Computed values

Sr₃SbAs (P2₁/c, no. 14) by r²SCAN+rVV10 shifted to the HSE06 gap -> calculated onset above band gap 0.26 eV, onset of direct absorption at 10 per μm 1.98 eV, direct absorption at 589 nm 18 per μm, efficiency of an ideal solar cell 0.5 μm thick by direct absorption 27.0 %
lithium barium plutonium sulfide LiBaPuS₃ (Cmcm, no. 63) by r²SCAN shifted to the HSE06 gap -> calculated onset above band gap 0.41 eV, direct absorption at 589 nm 0.48 per μm, efficiency of an ideal solar cell 0.5 μm thick by direct absorption 15.9 %
platinum gold fluoride PtAu₂F₆ (P2₁/c, no. 14) by r²SCAN+rVV10 shifted to the HSE06 gap -> calculated onset above band gap 0.52 eV, onset of direct absorption at 10 per μm 2.21 eV, direct absorption at 589 nm 0.48 per μm, efficiency of an ideal solar cell 0.5 μm thick by direct absorption 15.9 %
sodium calcium uranium nitride Na₄CaU₃N₈ (R-3m, no. 166) by r²SCAN shifted to the HSE06 gap -> calculated onset above band gap 0.37 eV, onset of direct absorption at 10 per μm 2.99 eV, direct absorption at 589 nm 0.00 per μm, efficiency of an ideal solar cell 0.5 μm thick by direct absorption 7.8 %
strontium calcium cadmium arsenide SrCaCdAs₂ (Cmc2₁, no. 36) by r²SCAN+rVV10 shifted to the HSE06 gap -> calculated onset above band gap 0.13 eV, onset of direct absorption at 10 per μm 2.33 eV, direct absorption at 589 nm 4.7 per μm, efficiency of an ideal solar cell 0.5 μm thick by direct absorption 28.5 %
silver copper indium telluride AgCuIn₂Te₄ (I-4, no. 82) by r²SCAN+rVV10 shifted to the HSE06 gap -> calculated onset above band gap 0.02 eV, onset of direct absorption at 10 per μm 1.95 eV, direct absorption at 589 nm 15 per μm, efficiency of an ideal solar cell 0.5 μm thick by direct absorption 29.8 %
arsenopyrite-type rhodium diantimonide by r²SCAN shifted to the HSE06 gap -> calculated onset above band gap 0.53 eV, onset of direct absorption at 10 per μm 0.95 eV, direct absorption at 589 nm 43 per μm, efficiency of an ideal solar cell 0.5 μm thick by direct absorption 0.2 %
yttrium copper magnesium selenide YCuMgSe₃ (Cmcm, no. 63) by r²SCAN shifted to the HSE06 gap -> calculated onset above band gap 0.32 eV, onset of direct absorption at 10 per μm 3.05 eV, direct absorption at 589 nm 0.77 per μm, efficiency of an ideal solar cell 0.5 μm thick by direct absorption 17.6 %
strontium lanthanum copper selenide SrLaCuSe₃ (Pnma, no. 62) by r²SCAN+rVV10 shifted to the HSE06 gap -> calculated onset above band gap 0.49 eV, onset of direct absorption at 10 per μm 3.30 eV, direct absorption at 589 nm 0.095 per μm, efficiency of an ideal solar cell 0.5 μm thick by direct absorption 12.5 %
barium silver selenide BaAg₄Se₃ (Cmcm, no. 63) by r²SCAN shifted to the HSE06 gap -> calculated onset above band gap 0.07 eV, onset of direct absorption at 10 per μm 2.19 eV, direct absorption at 589 nm 8.6 per μm, efficiency of an ideal solar cell 0.5 μm thick by direct absorption 24.1 %
HgInSeBr (P3m1, no. 156) by r²SCAN+rVV10 shifted to the HSE06 gap -> calculated onset above band gap 0.08 eV, onset of direct absorption at 10 per μm 3.09 eV, direct absorption at 589 nm 2.1 per μm, efficiency of an ideal solar cell 0.5 μm thick by direct absorption 23.6 %
lithium thallium chromium bromide Li₃Tl₃CrBr₈ (C2/m, no. 12) by r²SCAN+U+rVV10 shifted to the HSE06 gap -> calculated onset above band gap 0.02 eV, onset of direct absorption at 10 per μm 4.63 eV, direct absorption at 589 nm 0.00 per μm, efficiency of an ideal solar cell 0.5 μm thick by direct absorption 8.0 %
barium rhodium plutonium oxide BaRhPuO₆ (P-31c, no. 163) by r²SCAN shifted to the HSE06 gap -> calculated onset above band gap 0.10 eV, onset of direct absorption at 10 per μm 1.89 eV, direct absorption at 589 nm 16 per μm, efficiency of an ideal solar cell 0.5 μm thick by direct absorption 24.2 %
Mn2AlO4 (Pnma) by r²SCAN+U shifted to the HSE06 gap -> calculated onset above band gap 0.07 eV, onset of direct absorption at 10 per μm 1.90 eV, direct absorption at 589 nm 15 per μm, efficiency of an ideal solar cell 0.5 μm thick by direct absorption 23.9 %
C₃₀H₁₈N₄O₆ (P1, no. 1) by r²SCAN+rVV10 shifted to the HSE06 gap -> calculated onset above band gap 0.05 eV, onset of direct absorption at 10 per μm 2.87 eV, direct absorption at 589 nm 0.00 per μm, efficiency of an ideal solar cell 0.5 μm thick by direct absorption 7.5 %
PbTa₃(PO₄)₆ (R3, no. 146) by r²SCAN shifted to the HSE06 gap -> calculated onset above band gap 2.04 eV, onset of direct absorption at 10 per μm 3.35 eV, direct absorption at 589 nm 0.00 per μm, efficiency of an ideal solar cell 0.5 μm thick by direct absorption 0.7 %
calcium magnesium germanide CaMgGe (P4/nmm, no. 129) by r²SCAN shifted to the HSE06 gap -> calculated onset above band gap 0.17 eV, onset of direct absorption at 10 per μm 1.88 eV, direct absorption at 589 nm 35 per μm, efficiency of an ideal solar cell 0.5 μm thick by direct absorption 13.2 %
TmBi₂O₄Br (P4/mmm, no. 123) by r²SCAN shifted to the HSE06 gap (remark: 4f levels left out) -> calculated onset above band gap 0.70 eV, onset of direct absorption at 10 per μm 4.36 eV, direct absorption at 589 nm 0.00 per μm, efficiency of an ideal solar cell 0.5 μm thick by direct absorption 3.2 %
lithium rhodium neptunium selenide Li₃Rh₂NpSe₆ (C2/m, no. 12) by r²SCAN shifted to the HSE06 gap -> calculated onset above band gap 0.12 eV, onset of direct absorption at 10 per μm 1.48 eV, direct absorption at 589 nm 19 per μm, efficiency of an ideal solar cell 0.5 μm thick by direct absorption 29.8 %
iron oxide Fe₁₇O₁₈ (P-1, no. 2) by r²SCAN+U shifted to the HSE06 gap -> calculated onset above band gap 0.01 eV, onset of direct absorption at 10 per μm 2.01 eV, efficiency of an ideal solar cell 0.5 μm thick by direct absorption 20.6 %
La3GaTe6 (Cmc21) by r²SCAN+rVV10 shifted to the HSE06 gap -> calculated onset above band gap 0.20 eV, onset of direct absorption at 10 per μm 2.45 eV, direct absorption at 589 nm 5.2 per μm, efficiency of an ideal solar cell 0.5 μm thick by direct absorption 23.5 %
SrCu₂GeS₄ (C2, no. 5) by r²SCAN shifted to the HSE06 gap -> calculated onset above band gap 0.80 eV, onset of direct absorption at 10 per μm 3.18 eV, direct absorption at 589 nm 0.051 per μm, efficiency of an ideal solar cell 0.5 μm thick by direct absorption 7.8 %
potassium silver iridium bromide K₂AgIrBr₆ (R-3, no. 148) by r²SCAN+rVV10 shifted to the HSE06 gap -> calculated onset above band gap 0.30 eV, onset of direct absorption at 10 per μm 3.34 eV, direct absorption at 589 nm 0.00 per μm, efficiency of an ideal solar cell 0.5 μm thick by direct absorption 11.9 %
potassium zinc ruthenium fluoride K₂Zn₃RuF₁₂ (R-3m, no. 166) by r²SCAN shifted to the HSE06 gap -> calculated onset above band gap 0.03 eV, onset of direct absorption at 10 per μm 4.98 eV, direct absorption at 589 nm 0.00 per μm, efficiency of an ideal solar cell 0.5 μm thick by direct absorption 2.0 %
Sr₂Ir(OH)₈ (P2₁/c, no. 14) by r²SCAN shifted to the HSE06 gap -> calculated onset above band gap 0.02 eV, onset of direct absorption at 10 per μm 4.28 eV, direct absorption at 589 nm 0.00 per μm, efficiency of an ideal solar cell 0.5 μm thick by direct absorption 7.0 %
RbPbAs (P3m1) by r²SCAN shifted to the HSE06 gap + spin-orbit coupling -> calculated onset above band gap 0.07 eV, onset of direct absorption at 10 per μm 1.41 eV, direct absorption at 589 nm 22 per μm, efficiency of an ideal solar cell 0.5 μm thick by direct absorption 11.6 %
ordered Ba₀.₅Sr₀.₂₅Ca₀.₂₅Te (P2/m, no. 10) by r²SCAN+rVV10 shifted to the HSE06 gap -> calculated onset above band gap 0.62 eV, onset of direct absorption at 10 per μm 3.02 eV, direct absorption at 589 nm 0.00 per μm, efficiency of an ideal solar cell 0.5 μm thick by direct absorption 5.1 %
gold(I) fluoride (I4₁/amd, no. 141) by r²SCAN shifted to the HSE06 gap -> calculated onset above band gap 0.46 eV, onset of direct absorption at 10 per μm 3.22 eV, direct absorption at 589 nm 1.1 per μm, efficiency of an ideal solar cell 0.5 μm thick by direct absorption 17.8 %
SrRh2P2 (P3221) by r²SCAN shifted to the HSE06 gap -> calculated onset above band gap 0.17 eV, onset of direct absorption at 10 per μm 0.69 eV, direct absorption at 589 nm 71 per μm, efficiency of an ideal solar cell 0.5 μm thick by direct absorption 10.1 %
osmium diantimonide (Pnnm, no. 58) by r²SCAN shifted to the HSE06 gap -> calculated onset above band gap 0.62 eV, onset of direct absorption at 10 per μm 1.71 eV, direct absorption at 589 nm 15 per μm, efficiency of an ideal solar cell 0.5 μm thick by direct absorption 14.8 %
V₃OF₅ (C2/m, no. 12) by r²SCAN+U shifted to the HSE06 gap -> calculated onset above band gap 0.00 eV, onset of direct absorption at 10 per μm 0.49 eV, direct absorption at 589 nm 0.31 per μm, efficiency of an ideal solar cell 0.5 μm thick by direct absorption 10.5 %
CuZn₂AsO₆ (C2/c, no. 15) by r²SCAN shifted to the HSE06 gap -> calculated onset above band gap 0.11 eV, onset of direct absorption at 10 per μm 2.54 eV, direct absorption at 589 nm 0.00 per μm, efficiency of an ideal solar cell 0.5 μm thick by direct absorption 11.6 %